Calculated properties

Q: What does r2SCAN+rVV10 give for Sr3InP3 (Pnma, #62)?
A: The energy of the next band above the CBM at the same k-point, relative to the CBM is 0.19 eV, the minimum splitting between the top two valence bands near the VBM is 0.03 eV, the minimum eigenvalue of the hole effective-mass tensor is 0.29 mₑ, the maximum eigenvalue of the hole effective-mass tensor is 1.83 mₑ, the splitting between the spin-up and spin-down valence band maxima is 0.00 eV and the vertical energy spacing from the valence band edge to the next band below is 0.09 eV.